Simulation summary

crystal & symmetry & functional & result \\
\hline
monoclinic Pd$_{2}$Ni$_{5}$Fe$_{2}$ & C2/m & DFT-r2SCAN & elastic constant (C44) 119 GPa; elastic constant (C55) 109 GPa; elastic constant (C66) 116 GPa; elastic constant (C15) 3.6 GPa; elastic constant (C25) 0.8 GPa; elastic constant (C35) -3.4 GPa \\
monoclinic NiZr$_{2}$P & P2$_{1}$/m & DFT-r2SCAN & elastic constant (C46) 6.6 GPa \\